Computed values

KBaAu2 in Fm-3m (wavelength: 633, thickness: 10) was studied in DFT-PBEsol, where its lowest plasma energy ħω_p over all polarisations equals 3.98 eV, its Ep,mid/Ep,max of the three principal plasma energies equals 1, its optical transmission window width above the lowest-energy plasmon equals 0.00 eV, its reflectance at 633 nm equals 11 %, its quasi-static Q_LSPR (−ε1/ε2) at 633 nm equals 0.00 and its L* equals 53.